Simulation summary

| Crystal | Symmetry | Theory | Remark | Result |
|---|---|---|---|---|
| MgIrSi | No. 62 | DFT-r2SCAN | - | magnetic moment per formula unit 0.00 μB |
| AgScSe2 | No. 160 | DFT-r2SCAN | - | net magnetic moment 0.00 μB per formula unit |
| NbMoCo8Al2 | No. 156 | DFT-PBEsol | another spin order may be lower | total spin moment 2.59 μB/formula unit |
| NbZr2TiO8 | C222 | DFT-PBE | doubtful; another spin order may be lower | total spin moment 0.56 μB/formula unit |
| C16 Zr2Ni | - | DFT-PBEsol | - | net magnetic moment 0.00 μB per formula unit |
| Cu11S9 | No. 160 | DFT-r2SCAN | - | total spin moment 0.00 μB per formula unit |
| CoNiCl6 | No. 162 | DFT (LDA) | another spin order may be lower | total spin moment 1.00 μB/formula unit |
| Zn3MoN4 | Pmn21 | r2SCAN+rVV10 | - | magnetic moment per formula unit 0.00 μB |
| L12 PtCo3 | - | DFT-PBEsol | - | net moment per formula unit 5.54 μB |
| C1b MnPtSn | - | DFT-PBEsol | - | net moment 3.55 μB per formula unit |
| IrSbTe | No. 198 | DFT-r2SCAN | - | magnetic moment per formula unit 0.00 μB |
| CrPd5Te | No. 123 | TM | - | magnetic moment 0.00 μB per formula unit |
| AlVO4 | R-3 | DFT-r2SCAN | - | magnetic moment per formula unit 0.00 μB |
| Rb5RhSO2 | P4/mmm | DFT-HSE06 | another spin order may be lower | total spin moment 2.00 μB per formula unit |
| MgMn3Cr4O12 | No. 204 | DFT-r2SCAN | another spin order may be lower | magnetic moment 23.0 μB/formula unit |
| C1b NiMnSb | - | TPSS | - | total spin moment per formula unit 4.00 μB |